| Compound | Symmetry | System | Method | Surface electron affinity (EA) [eV] |
|---|---|---|---|---|
| Ga₂CoF₉(110) surface | C2/m | top layer half a plane of F, then CoF, from the bulk band edges | r²SCAN+U | 7.65 |